Simulation summary

Q: What does r²SCAN give for Li2GeMoO6 in R-3?
A: The unit-cell volume (hexagonal axes, 30 atoms) is 284.2 Å³.

Task: estimate the GGA-PBEsol result for PtAl$_{4}$Ge in #123.
Answer: unit-cell volume 106.5 Å³, number of atoms in the cell 6 and volume per atom 17.75 Å³

Task: estimate the GGA-PBEsol result for Fe4PtPd in P2/m.
Answer: unit-cell volume 76.35 Å³ and number of atoms in the cell 6

Task: estimate the r²SCAN result for ScCuBe$_{4}$ in #191.
Answer: unit-cell volume (Z = 3) 197.8 Å³

Task: estimate the rSCAN result for InSc$_{2}$BN$_{4}$ in #119.
Answer: unit-cell volume (16 atoms) 175.6 Å³

Q: What does SCAN+rVV10 give for copper in #225?
A: The unit-cell volume is 44.68 Å³ and the number of atoms in the cell is 4.

Task: estimate the MACE-MPA-0 (machine-learned potential) result for PuAl3 in Pm-3m (remark: not the ground state).
Answer: unit-cell volume (4 atoms) 77.94 Å³ and volume per atom 19.49 Å³

Q: What does GGA-PBEsol give for RhPdP in #216?
A: The unit-cell volume (12 atoms) is 171.2 Å³.

Q: What does r²SCAN give for Hf15TaGe16 in Cm?
A: The unit-cell volume is 1154 Å³, the number of atoms in the cell is 64 and the volume per atom is 18.03 Å³.

Task: estimate the MACE-MPA-0 (machine-learned potential) result for Ba$_{3}$Au$_{2}$O$_{6}$ in #139.
Answer: unit-cell volume (Z = 2) 386.4 Å³

Task: estimate the MACE-MPA-0 (machine-learned potential) result for TaNbO$_{5}$ in #11.
Answer: unit-cell volume (Z = 2) 202.2 Å³

Q: What does DFT-LDA give for IrCu$_{8}$ in #139?
A: The unit-cell volume (Z = 2) is 203.1 Å³ and the volume per atom is 11.29 Å³.

Task: estimate the r²SCAN result for Gd2CuSb2 in P63/mmc.
Answer: unit-cell volume (Z = 2) 254.9 Å³ and volume per atom 25.49 Å³

Task: estimate the MACE-MPA-0 (machine-learned potential) result for TiAu$_{2}$Al in #225.
Answer: unit-cell volume 269.1 Å³, number of formula units Z 4 and volume per atom 16.82 Å³

Q: What does GGA-PBEsol give for VWGe2Si2 in P4/mmm?
A: The unit-cell volume is 82.88 Å³ and the number of formula units Z is 1.

Q: What does GGA-PBEsol give for B$_{4}$PAs$_{2}$Sb in #160?
A: The unit-cell volume (hexagonal axes) is 340.0 Å³, the number of formula units Z is 3 and the volume per atom is 14.17 Å³.